r²SCAN predicts that Ti2TaWC4 (P63/mmc) has a volume of the unit cell (16 atoms) of 165.9 Å³.